hexagonal Cd4 Ga1 N2 Zn1 in P-6m2, hexagonal (lattice parameters set to Co4ZnGaN2 values) was studied in DFT-r2SCAN, where its mean distance to the nearest neighbour equals 2.135 Å and its mean distance from the Cd site to its 3 nearest neighbours equals 2.060 Å.